When Cd4Zn4Se7Te [P3m1] is calculated with r2SCAN meta-GGA, the calculated smallest direct gap is 0.288 eV.